Computed values

1. ZnAl₄As₄Se (R3m, No. 160): r2SCAN meta-GGA ΔE_hull 4 meV per atom, cohesive energy 3.65 eV atom⁻¹, density ρ 4.01 g/cm³
2. MnTi₂O₄ (I4₁/a, No. 88): r2SCAN+U ΔE_hull 0.0 meV per atom, density ρ 4.38 g/cm³ [expt.: MnTi2O4 (spinel, Fd-3m): density = 4.48 g/cm³ (X-ray density)]